formula	symmetry	system	method	remark	result	experiment
CuAlBr4	P-42c	Tm on Cu's site	DD-RSH-CAM	4f levels left out	transition level above valence band (+2/+1) 3.19 eV; transition level below conduction band (+2/+1) 2.92 eV; transition level above valence band (+1/0) 3.44 eV; transition level below conduction band (+1/0) 2.67 eV; transition level above valence band (0/-2) 5.10 eV; transition level below conduction band (0/-2) 1.02 eV	-
NaN3	C2/m	-	DFT (PBEsol)	-	mean electronic relative permittivity 2.363; long-wavelength refractive index (mean over directions) 1.537	NaN3 (R-3m): electronic permittivity 2.2, refractive index 1.38 (in the basal plane)
Mg5VCl12	C2/m	-	r2SCAN+U+rVV10	-	mean spins with what they induce (V) 3 μB	-
Ti6NSe2	C2/m	-	DFT (r2SCAN)	-	unscreened plasma energy of free electrons 2.44 eV; least unscreened plasma energy over polarisations 2.23 eV; lowest plasmon 20.47 eV; plasmonic quality −ε1/ε2 at 633 nm 0.06; sunlight absorbed by an opaque piece 42 %; daylight through a 10 nm film 23 %	-